Li8Mn4O11 in P1, no. 1 | r²SCAN+U | a-axis hole effective mass: 6.5 m₀ | m* of holes at 3° from the normal to (001): 40 m₀
KAgHgS2 in C2/m, +1.5% biaxial strain in the (010) plane | HSE | calculated direct gap Eg,dir: 1.197 eV | ΔE vs. the undeformed cell: 0.924 meV/atom | average in-plane normal stress (+ tensile, − compressive): 0.419 GPa
HfCu3S4 in I-42m, no. 121 | PET-MAD-S 1.6 (machine-learned potential) | formation energy: -0.8 eV per atom
Ti2Ta3Ru in P6_3/mmc, no. 194 | r²SCAN | formation energy: -0.1 eV per atom
CuAsS in R-3m | r²SCAN+rVV10 | Cu 3d PDOS per atom integrated over occupied states: 9.5 | occupied Cu 3d band center relative to the Fermi level: -2.83 eV | As 4s PDOS per atom integrated over occupied states: 1.8 | occupied As 4s band center relative to the Fermi level: -10.41 eV | As 4p PDOS per atom integrated over occupied states: 3.1 | S 3p PDOS per atom integrated over occupied states: 4.8
non-crystalline O-Ge (33.3 at.% Ge, balance O), interstitial lithium, mean of the individual site values | HSE (remark: this method failed its lab check; a learned potential made the glass) | (+1/0) charge transition level above the VBM: 4.95 eV | donor ionization energy (+1/0): 0.27 eV
KTlPbSe2 in C2/m, no. 12 | HSE | calculated energy band gap: 1.3 eV
HfZrTiIn in P4/nmm, no. 129 | r²SCAN | B0: 97 GPa
CrCl3·6H2O in R-3c, no. 167 | r²SCAN+U+rVV10 | modulus of the oxygen nuclear quadrupole coupling e²Qq/h: 9.07 MHz | highest O NQR frequency: 2.61 MHz | zz component of the Cl electric-field-gradient tensor in its principal axis system: -4.91 ×10²¹ V/m² | Cl-site field-gradient asymmetry parameter: 0.46 | modulus of the chlorine nuclear quadrupole coupling e²Qq/h: 9.70 MHz | highest Cl NQR frequency: 5.01 MHz
Pd5AuBi2 in Pmma | r²SCAN | ρ × λ (worst axis): 23.4 ×10⁻¹⁶ Ω m²
KLi2(OH)3 in P2_1/m, no. 11 | r²SCAN+rVV10 | VB1–VB2 splitting: 0.00 eV
infinite-layer SrCuO2 in P4/mmm, no. 123, -3.6% equibiaxial strain in (100) | HSE | calculated energy band gap: 0.0 eV; vs measured: unstrained SrCuO2 (phase not stated): optical gap = 1.8 eV (charge-transfer gap)